Simulation summary

Within r2SCAN+U, trigonal FrFeCr2O8 in P-3 is found to have a volume of the conventional unit cell of 207.0 Å³ and a number of atoms in the cell of 12.